DFT results

| Formula | Space group | Method | Result |
|---|---|---|---|
| La3CuO2S3 | Pnma, #62 | r²SCAN+D4 | cell volume 688.3 Å³; number of atoms in the cell 36 |
| RaHfS3 | Pnma, #62 | r²SCAN+rVV10 | conventional cell volume (Z = 4) 502.0 Å³ |